DFT results

Pd4Cu5 [Immm] was studied in r²SCAN, where its DOS(EF) equals 0.37 per eV per atom. NiGeTe [P2_1/c, #14] was studied in HSE06, where its calculated band gap with SOC equals 0.00 eV.